Formula; Symmetry; Functional; Theoretical band gap [eV]
Ca2TeF2; I4/mmm; HSE06; 2.26